Computed values

With r²SCAN+rVV10, we obtain for TlInAl2Cl8 (R-3) an electric field gradient V_zz at Al of -0.33 ×10²¹ V/m², an EFG asymmetry parameter η at the Al site of 0.00, an unsigned quadrupole coupling constant (QCC) of Al of 1.17 MHz and a highest-frequency Al NQR line of 0.351 MHz.
Calculations on UB2C (Pmma) with r2SCAN yield an electric field gradient V_zz at B of -0.78 ×10²¹ V/m², an EFG asymmetry parameter η at the B site of 0.71, an unsigned quadrupole coupling constant (QCC) of B of 0.768 MHz, a highest-frequency B NQR line of 0.415 MHz, an electric field gradient V_zz at C of 1.46 ×10²¹ V/m² and an EFG asymmetry parameter η at the C site of 0.66.
With r²SCAN+U, we obtain for Sr2FeOsO6 (Fm-3m, no. 225) an electric field gradient V_zz at O of 7.65 ×10²¹ V/m², an EFG asymmetry parameter η at the O site of 0.00, an unsigned quadrupole coupling constant (QCC) of O of 4.73 MHz and a highest-frequency O NQR line of 1.42 MHz.
With r2SCAN, we obtain for TlPt2S3 (P-3m1) an electric field gradient V_zz at Tl of -19.3 ×10²¹ V/m², an EFG asymmetry parameter η at the Tl site of 0.00, an electric field gradient V_zz at S of -6.65 ×10²¹ V/m², an EFG asymmetry parameter η at the S site of 0.14, an unsigned quadrupole coupling constant (QCC) of S of 11.2 MHz and a highest-frequency S NQR line of 5.60 MHz.
With r2SCAN, we obtain for olivine lithium tetrachlorozincate an electric field gradient V_zz at Zn of -1.86 ×10²¹ V/m², an EFG asymmetry parameter η at the Zn site of 0.54, an unsigned quadrupole coupling constant (QCC) of Zn of 5.48 MHz and a highest-frequency Zn NQR line of 1.56 MHz.
With r²SCAN+rVV10, we obtain for C14H10CoN6O4 (Cc, no. 9) an electric field gradient V_zz at Co of 11.5 ×10²¹ V/m², an EFG asymmetry parameter η at the Co site of 0.51, an unsigned quadrupole coupling constant (QCC) of Co of 117 MHz and a highest-frequency Co NQR line of 24.4 MHz.
With r²SCAN+rVV10, we obtain for TlScIn2Cl6 (R-3, no. 148) an electric field gradient V_zz at In of -3.59 ×10²¹ V/m², an EFG asymmetry parameter η at the In site of 0.00, an unsigned quadrupole coupling constant (QCC) of In of 67.0 MHz, a highest-frequency In NQR line of 11.2 MHz, an electric field gradient V_zz at Cl of 3.87 ×10²¹ V/m² and an EFG asymmetry parameter η at the Cl site of 0.99.
Calculations on MgIn2GeN4 (I-42m) with r2SCAN yield an electric field gradient V_zz at N of -3.18 ×10²¹ V/m², an EFG asymmetry parameter η at the N site of 0.99, an unsigned quadrupole coupling constant (QCC) of N of 1.57 MHz and a highest-frequency N NQR line of 1.57 MHz.
Calculations on TaCu3Po4 (P-43m) with r²SCAN+rVV10 yield an electric field gradient V_zz at Ta of 0.00 ×10²¹ V/m², an electric field gradient V_zz at Cu of -1.89 ×10²¹ V/m², an EFG asymmetry parameter η at the Cu site of 0.00, an unsigned quadrupole coupling constant (QCC) of Cu of 10.0 MHz, a highest-frequency Cu NQR line of 5.02 MHz and an electric field gradient V_zz at Po of -18.6 ×10²¹ V/m².
Calculations on potassium tetrahydridozincate (Pnma, no. 62) with r2SCAN yield an electric field gradient V_zz at Zn of 0.85 ×10²¹ V/m², an EFG asymmetry parameter η at the Zn site of 0.52, an unsigned quadrupole coupling constant (QCC) of Zn of 2.52 MHz and a highest-frequency Zn NQR line of 0.721 MHz.
Calculations on CoIrPd (Pmmn, no. 59) with r2SCAN yield an electric field gradient V_zz at Co of -1.80 ×10²¹ V/m², an EFG asymmetry parameter η at the Co site of 0.75, an unsigned quadrupole coupling constant (QCC) of Co of 18.3 MHz, a highest-frequency Co NQR line of 3.68 MHz and an electric field gradient V_zz at Pd of 0.96 ×10²¹ V/m².
Calculations on Cs2TlGeCl5 (Cmc21) with r²SCAN+rVV10 yield an electric field gradient V_zz at Tl of 10.4 ×10²¹ V/m², an EFG asymmetry parameter η at the Tl site of 0.20, an electric field gradient V_zz at Ge of -8.23 ×10²¹ V/m², an EFG asymmetry parameter η at the Ge site of 0.12, an unsigned quadrupole coupling constant (QCC) of Ge of 39.0 MHz and a highest-frequency Ge NQR line of 6.49 MHz.
Calculations on PdGa2Br8 (C2/m, no. 12) with r²SCAN+rVV10 yield an electric field gradient V_zz at Ga of 7.30 ×10²¹ V/m², an EFG asymmetry parameter η at the Ga site of 0.81, an unsigned quadrupole coupling constant (QCC) of Ga of 30.2 MHz and a highest-frequency Ga NQR line of 16.7 MHz.
Calculations on BiPtS (P213, no. 198) with r2SCAN yield an electric field gradient V_zz at Bi of 77.0 ×10²¹ V/m², an EFG asymmetry parameter η at the Bi site of 0.00, an unsigned quadrupole coupling constant (QCC) of Bi of 786 MHz, a highest-frequency Bi NQR line of 131 MHz, an electric field gradient V_zz at S of -1.03 ×10²¹ V/m² and an EFG asymmetry parameter η at the S site of 0.00.
Calculations on MgRh2PdC (P4/mmm) with r2SCAN yield an electric field gradient V_zz at Pd of 0.20 ×10²¹ V/m², an EFG asymmetry parameter η at the Pd site of 0.00, an unsigned quadrupole coupling constant (QCC) of Pd of 3.13 MHz, a highest-frequency Pd NQR line of 0.938 MHz, an electric field gradient V_zz at C of 1.87 ×10²¹ V/m² and an EFG asymmetry parameter η at the C site of 0.00.
Calculations on TaCu3Zn2 (P4/mmm, no. 123) with r2SCAN yield an electric field gradient V_zz at Ta of 14.6 ×10²¹ V/m², an EFG asymmetry parameter η at the Ta site of 0.00, an unsigned quadrupole coupling constant (QCC) of Ta of 1120 MHz, a highest-frequency Ta NQR line of 240 MHz, an electric field gradient V_zz at Zn of -0.48 ×10²¹ V/m² and an EFG asymmetry parameter η at the Zn site of 0.00.